Computed values

Formula  Space group  Method  Result
AlGa$_3$CO$_4$  Cc, #9  SevenNet-0+D3(BJ) (machine-learned potential)  cell volume V (Z = 4) 487.9 Å³
Hf$_2$N$_2$S  P6$_3$/mmc, #194  PBEsol  volume of the unit cell (10 atoms) 139.3 Å³
Sn2Ge9Si  P3m1  optB88-vdW  unit-cell volume 311.2 Å³; number of formula units Z 1
Li$_2$Ba$_7$Cd$_2$P$_{12}$O$_{40}$  P$\bar{1}$, #2  vdW-DF-cx  cell volume (Z = 1) 857.2 Å³